Simulation summary

| compound | symmetry | case | method | remark | result |
|---|---|---|---|---|---|
| Ba2ZrPbO6 | Fm-3m, cubic | [111] axis strained uniaxially by -0.5% | DFT-PBEsol | - | wavenumber of the lowest-lying optical phonon at the Brillouin zone centre (negative if imaginary) -105.7 cm^-1; ⟨ε_∞⟩ 5.208; mean long-wavelength refractive index 2.282; birefringence (n_e − n_o) -0.005 |
| ScBrI2 | C2/m, monoclinic | under an applied pressure of 1.5 GPa | HSE06+D3 | - | wavenumber of the lowest-lying optical phonon at the Brillouin zone centre (negative if imaginary) 37.04 cm^-1 |
| tin monotelluride | R-3m, rhombohedral | +1.5% (0001) biaxial strain | rVV10 | - | wavenumber of the lowest-lying optical phonon at the Brillouin zone centre (negative if imaginary) 43.86 cm^-1 |
| InGa3P3As | R3m, rhombohedral | - | DFT-PBEsol | - | wavenumber of the lowest-lying optical phonon at the Brillouin zone centre (negative if imaginary) 41.92 cm^-1 |
| TiCu3 | Pmmn, orthorhombic | [100] axis strained uniaxially by -0.5% | EAM (force field) | - | wavenumber of the lowest-lying optical phonon at the Brillouin zone centre (negative if imaginary) 74.10 cm^-1 |
| Be2Zn3CdSe2Te4 | C2 | +2% uniaxial strain along [100], other dimensions held | DFT (r2SCAN) | - | wavenumber of the lowest-lying optical phonon at the Brillouin zone centre (negative if imaginary) 47.95 cm^-1 |
| Ba2HfPtO6 | Fm-3m, cubic | - | DFT (LDA) | - | wavenumber of the lowest-lying optical phonon at the Brillouin zone centre (negative if imaginary) 124.9 cm^-1 |
| SnCl3 | C2/m, monoclinic | under an applied pressure of 4 GPa | rVV10 | doubtful: the cells may differ in a second way, such as a distortion that only some of them made, so their differences needn't come from the stated change | wavenumber of the lowest-lying optical phonon at the Brillouin zone centre (negative if imaginary) 25.21 cm^-1 |
| titanium(IV) telluride | P63mc, hexagonal | - | r2SCAN+rVV10 | - | wavenumber of the lowest-lying optical phonon at the Brillouin zone centre (negative if imaginary) 20.70 cm^-1 |
| Sn3Ge2C | I-4m2, tetragonal | - | SevenNet-0 (machine-learned potential) | doubtful: it relaxed to a cell whose proportions differ from the given one's by over 8% | wavenumber of the lowest-lying optical phonon at the Brillouin zone centre (negative if imaginary) 39.44 cm^-1 |
| Ag2InBSe4 | I-4, tetragonal | - | DFT (r2SCAN) | - | wavenumber of the lowest-lying optical phonon at the Brillouin zone centre (negative if imaginary) 18.64 cm^-1; mean κ_lat (T = 300 K) 0.625 W/(m·K); κ_ph ∥ c at 300 K 0.542 W/(m·K); average κ_L at 300 K (isotopically pure) 0.630 W/(m·K) |
| InAl3PAs3 | Pmm2 | at 2 GPa | r2SCAN+D3(BJ)-ATM | - | wavenumber of the lowest-lying optical phonon at the Brillouin zone centre (negative if imaginary) 59.31 cm^-1; ⟨ε_∞⟩ 8.542; mean long-wavelength refractive index 2.923 |
| BaAu2Zn2 | I4/mmm, tetragonal | - | HSE12s | - | wavenumber of the lowest-lying optical phonon at the Brillouin zone centre (negative if imaginary) 55.27 cm^-1 |
| NbIrSn | F-43m | - | hybrid DFT (HSE06) | - | wavenumber of the lowest-lying optical phonon at the Brillouin zone centre (negative if imaginary) 194.9 cm^-1 |
| HfCo3 | Pm-3m, cubic | - | DFT-PBEsol | - | wavenumber of the lowest-lying optical phonon at the Brillouin zone centre (negative if imaginary) 126.2 cm^-1 |
| TaCo2Al | Fm-3m, cubic | ε_biax = -2.25% in the (001) plane, all other strains zero | DFT (r2SCAN) | - | wavenumber of the lowest-lying optical phonon at the Brillouin zone centre (negative if imaginary) 219.0 cm^-1 |
| TiMo2Si2C5 | R3m, rhombohedral | +1% (0001) biaxial strain | DFT (r2SCAN) | - | wavenumber of the lowest-lying optical phonon at the Brillouin zone centre (negative if imaginary) 65.24 cm^-1 |
| ScGaN2 | P3m1 | -4.5% uniaxial strain along [1-100] | PET-MAD-S 1.6 (machine-learned potential) | - | wavenumber of the lowest-lying optical phonon at the Brillouin zone centre (negative if imaginary) 137.7 cm^-1 |
| nickel monogermanide | P4/nmm, tetragonal | - | DFT (r2SCAN) | - | wavenumber of the lowest-lying optical phonon at the Brillouin zone centre (negative if imaginary) 122.8 cm^-1 |
| AgCuAsO4 | I-4, tetragonal | +3% [100]/[001] shear strain | DFT (r2SCAN) | - | wavenumber of the lowest-lying optical phonon at the Brillouin zone centre (negative if imaginary) 77.59 cm^-1 |
| ScFeGa5 | P4/mmm, tetragonal | - | hybrid DFT (HSE06) | - | wavenumber of the lowest-lying optical phonon at the Brillouin zone centre (negative if imaginary) 96.31 cm^-1 |
| Zr2VNi4Si4 | Imm2, orthorhombic | - | MACE-MPA-0 (machine-learned potential) | - | wavenumber of the lowest-lying optical phonon at the Brillouin zone centre (negative if imaginary) 111.5 cm^-1 |
| SrMg2Cu2 | I4/mmm, tetragonal | - | DFT-PBEsol | - | wavenumber of the lowest-lying optical phonon at the Brillouin zone centre (negative if imaginary) 107.0 cm^-1 |
| mercury(II) selenide | R3m, rhombohedral | at the lattice parameters of CdSe | PET-MAD-S 1.6 (machine-learned potential) | - | wavenumber of the lowest-lying optical phonon at the Brillouin zone centre (negative if imaginary) 13.33 cm^-1 |